First-principles data

| Crystal | Symmetry | Method | Sunlight absorbed by an opaque piece [%] | Daylight through a 10 nm film [%] | Width of hyperbolic range [eV] | Mean interband ε2 from 800 to 2500 nm |
|---|---|---|---|---|---|---|
| La₃YBi₄ | Cmmm | r2SCAN+rVV10 | 59 | 34 | 0.00 | 11 |
| Mg2RhB6 | Pbam | DFT (r2SCAN) | 58 | 29 | 0.00 | 6.9 |
| HfSe | P6̄m2 | DFT (r2SCAN) | 53 | 26 | 0.00 | 16 |
| Sr₆Sn₂Ge | P6̄2m | DFT (r2SCAN) | 55 | 27 | 0.00 | 6.0 |